Within HSE06+D3, Pb24O23S in Amm2, No. 38 is found to have a conventional cell volume of 1879 Å³ and a number of atoms in the cell of 96.

Within PBEsol, PtCu5 in C2/m is found to have a conventional cell volume (12 atoms) of 145.1 Å³.